monoclinic FeI₃ [C2/m]
functional: rVV10
remark: doubtful
volume of the conventional unit cell (Z = 4): 514.1 Å³

monoclinic Ta₂WMo₆ [C2/m]
functional: PET-OMat-S (machine-learned potential)
volume of the conventional unit cell: 293.4 Å³
number of formula units Z: 2

orthorhombic Ag₄GeTe₄ [Cmcm]
functional: r²SCAN+rVV10
volume of the conventional unit cell: 1018 Å³
number of atoms in the cell: 36

InGaPAs [Pmm2]
functional: GGA-PBE
volume of the conventional unit cell (4 atoms): 100.0 Å³
volume per atom: 25.01 Å³